{"compound": "Ag2 Pd3 Zn1", "space_group": "P4/mmm, #123", "method": "r2SCAN+rVV10", "DOS near E_F (about ±0.2 eV) [states/eV per atom]": 0.276}
{"compound": "Co2 Ni1 Ti1", "space_group": "I-4m2, #119", "method": "DFT-r2SCAN", "remark": "doubtful", "DOS near E_F (about ±0.2 eV) [states/eV per atom]": 0.662, "mean carrier speed at the Fermi energy [10⁵ m/s]": 3.289, "degree of spin polarisation around E_F [%]": -48.01, "largest atomic spin magnetic moment [μ_B]": 1.656}
{"compound": "In3 Te1", "space_group": "R-3m, #166", "system": "(11-20) surface, 8.2 Å film", "method": "r2SCAN+SOC", "DOS near E_F (about ±0.2 eV) [states/eV per atom]": 0.359}
{"compound": "Mn5 Pt1", "space_group": "P-62m, #189", "method": "DFT-HSE06", "DOS near E_F (about ±0.2 eV) [states/eV per atom]": 0.847, "C11 [GPa]": 318.6, "C12 [GPa]": 376.7, "C13 [GPa]": 230.4, "C33 [GPa]": 588.1, "C44 [GPa]": 137.4}
{"compound": "SrPd2InSi", "space_group": "P4/nmm", "method": "optB88-vdW", "DOS near E_F (about ±0.2 eV) [states/eV per atom]": 0.561}
{"compound": "Au2 In1 Sn1", "system": "thin (100)-oriented layer, about 8 Å thick ({11-20} on the underlying hexagonal axes)", "method": "DFT-r2SCAN", "remark": "doubtful", "DOS near E_F (about ±0.2 eV) [states/eV per atom]": 0.428}
{"compound": "In2 S1 Se2", "space_group": "Immm, #71", "method": "DFT-PBEsol", "DOS near E_F (about ±0.2 eV) [states/eV per atom]": 0.157}
{"compound": "Ge1 Ni1 Ta1", "space_group": "Pnma, #62", "system": "(010) surface, 5.6 Å film", "method": "SG4", "DOS near E_F (about ±0.2 eV) [states/eV per atom]": 0.758}
{"compound": "Ni2 Sc2 Si1", "space_group": "Immm, #71", "method": "r2SCAN+rVV10", "DOS near E_F (about ±0.2 eV) [states/eV per atom]": 0.723}
{"compound": "Fe1 P1", "space_group": "I41md, #109", "experimental value": "Fe1 P1 (Pnma): ordered moment 0.37 μB (for Fe, 4.2 K, Fe II site)", "method": "DFT-PBEsol", "DOS near E_F (about ±0.2 eV) [states/eV per atom]": 0.509, "mean carrier speed at the Fermi energy [10⁵ m/s]": 3.239, "degree of spin polarisation around E_F [%]": 12.33, "largest atomic spin magnetic moment [μ_B]": 1.127}
{"compound": "Cu1 Ga1 Mg1 Pt1", "space_group": "F-43m, #216", "method": "HSE12s", "DOS near E_F (about ±0.2 eV) [states/eV per atom]": 0.246, "mean carrier speed at the Fermi energy [10⁵ m/s]": 12.93}
{"compound": "C1 Sb2 Sc2 Y2", "space_group": "I4/mmm, #139", "system": "(100) surface, 6.7 Å film", "method": "DFT-PBEsol", "DOS near E_F (about ±0.2 eV) [states/eV per atom]": 0.845}
{"compound": "YLu2Ag3", "space_group": "P4/mmm", "method": "DFT-r2SCAN", "DOS near E_F (about ±0.2 eV) [states/eV per atom]": 0.537}
{"compound": "Sc3Ir2In3", "space_group": "P-62m", "system": "(10-10) surface, 6.4 Å film", "method": "DFT-PBEsol", "DOS near E_F (about ±0.2 eV) [states/eV per atom]": 0.837}
{"compound": "Ti4FeZn", "space_group": "P4/mmm", "system": "(110) surface, 10.4 Å film", "method": "DFT (LDA)", "DOS near E_F (about ±0.2 eV) [states/eV per atom]": 1.072}
{"compound": "Br1 Co1 Fe1 P1", "space_group": "Pmm2, #25", "method": "r2SCAN+rVV10", "DOS near E_F (about ±0.2 eV) [states/eV per atom]": 0.639, "mean carrier speed at the Fermi energy [10⁵ m/s]": 2.409}
{"compound": "Ag1 Ca1 Pd2 Pt2", "space_group": "Imm2, #44", "method": "DFT-PBEsol", "DOS near E_F (about ±0.2 eV) [states/eV per atom]": 0.592, "G_H [GPa]": 63.12, "E_VRH [GPa]": 166.1, "ν_H": 0.316, "longitudinal sound speed in the polycrystalline material [km/s]": 4.418, "aggregate shear-wave velocity V_S [km/s]": 2.292}
{"compound": "Mg2Ru2P", "space_group": "P4/mbm", "method": "r2SCAN+SOC", "DOS near E_F (about ±0.2 eV) [states/eV per atom]": 0.300}
{"compound": "Co3 Fe2 Pt1", "space_group": "P-3m1, #164", "system": "-2.4% uniaxial strain along [0001]", "method": "DFT-PBEsol", "DOS near E_F (about ±0.2 eV) [states/eV per atom]": 0.987, "degree of spin polarisation around E_F [%]": -47.24, "largest atomic spin magnetic moment [μ_B]": 2.636, "elastic strain energy [meV/atom]": 9.176, "axial stress under uniaxial loading (tensile positive) [GPa]": -10.31}
{"compound": "Co3 Ge1 Hf3 Si2", "space_group": "P-6, #174", "method": "DFT-r2SCAN", "DOS near E_F (about ±0.2 eV) [states/eV per atom]": 0.619}
{"compound": "Ca1 Ni3 Si2", "space_group": "P6/mmm, #191", "system": "-1% biaxial strain in the (10-10) plane", "method": "DFT-r2SCAN", "DOS near E_F (about ±0.2 eV) [states/eV per atom]": 0.589, "elastic strain energy [meV/atom]": 2.627, "mean in-plane stress σ_∥ (positive = tensile) [GPa]": -3.001}
{"compound": "As4 B1 Ga1 Sb2", "space_group": "P3m1, #156", "method": "DFT-PBEsol", "DOS near E_F (about ±0.2 eV) [states/eV per atom]": 0.384}
{"compound": "1T-VSe2", "method": "r2SCAN+D3(BJ)+SOC", "DOS near E_F (about ±0.2 eV) [states/eV per atom]": 0.520, "largest atomic spin magnetic moment [μ_B]": 1.325, "magnitude of the largest atomic orbital magnetic moment [μ_B]": 0.026}
{"compound": "Ca3 Ge4 Sr1", "space_group": "Cm, #8", "system": "+2% uniaxial strain along [100]", "method": "OFR2", "DOS near E_F (about ±0.2 eV) [states/eV per atom]": 0.384}